{"formula": "Mg2Ir4In2B", "sg": "I4/mmm, No. 139", "xc": "r2SCAN", "Re εr at 633 nm wavelength": 1.3, "absorptive part ε2 of the complex permittivity for 633 nm light": 16}